| crystal | symmetry | functional | result |
|---|---|---|---|
| Tb₅GeTe₄ | #12 | r2SCAN+rVV10 | volume of the conventional unit cell (Z = 2) 569.4 Å³ |
| divanadium nitride | #164 | GGA-PBE | unit cell volume 31.87 Å³; number of atoms in the cell 3 |